Crystal	Space group	Method	Net magnetic moment [μB/atom]
bismuth manganese iridium oxide (Bi2MnIrO8)	Cmmm	r²SCAN+U	0.00
calcium copper chloride (CaCuCl4)	P2_1/c	r²SCAN+U+rVV10	0.17
intermetallic VMnNi4	C2/m	r2SCAN meta-GGA	0.42
Al2VO(BO3)2	R32	r²SCAN+U	0.00
V12MnGe3	Pmmm	r2SCAN meta-GGA	0.06
MgCoRhS4	Imma	r2SCAN meta-GGA	0.00
sodium plutonium bromide (Na3PuBr7)	Cm	r²SCAN+U	0.00
BiGa3O6	Cmc21	r2SCAN meta-GGA	0.00